Calculated properties

r²SCAN gives A15 Ta3Sn a volume of the unit cell of 148.2 Å³ and a number of formula units Z of 2.

r2SCAN+rVV10 predicts that ZnWSe4 (space group C2/c) has a volume of the unit cell of 600.8 Å³, a number of atoms in the cell of 24 and a volume per atom of 25.03 Å³.

PET-MAD-S 1.6 (machine-learned potential) predicts that KMgBiCl6 (space group P312) has a volume of the unit cell of 273.0 Å³ and a number of formula units Z of 1.

r²SCAN gives MgZn2InGaO6 (space group Pm) a volume of the unit cell (22 atoms) of 261.6 Å³ and a volume per atom of 11.89 Å³.